r2SCAN gives La₃PdCu₂In₃ in P6̄2m a La 5d partial density of states at the Fermi level per eV per La atom of 0.84, a La 4f partial density of states at the Fermi level per eV per La atom of 0.080, a Pd 4d partial density of states at the Fermi level per eV per Pd atom of 0.14, a Cu 3d partial density of states at the Fermi level per eV per Cu atom of 0.071, an In 5s partial density of states at the Fermi level per eV per In atom of 0.022 and an In 5p partial density of states at the Fermi level per eV per In atom of 0.54. r²SCAN+rVV10 gives C₁₇H₁₁NO in P1̄ an average atomic basin volume of carbon from Bader analysis of 10.6 Å3, an average atomic basin volume of hydrogen from Bader analysis of 6.3 Å3, an average atomic basin volume of oxygen from Bader analysis of 13.6 Å3 and an average atomic basin volume of nitrogen from Bader analysis of 22.3 Å3.